Task: estimate the DFT-r2SCAN result for the cesium scandium indium oxide Cs₂ScInO₄ [P2/m, monoclinic].
Answer: cell volume 133.9 Å³, number of formula units Z 1 and volume per atom 16.73 Å³

Task: estimate the DFT-PBEsol result for the sodium lithium oxide NaLi₇O₄ [P-43m, cubic].
Answer: cell volume 106.4 Å³ and number of formula units Z 1